DFT results

magnesium beryllium telluride Mg₂BeTe₃ (space group Cmc2₁, #36), carriers: holes | HSE06 with spin-orbit coupling where it matters, at 300 K | valence-band DOS effective mass m_d* from HSE06 0.97 m_0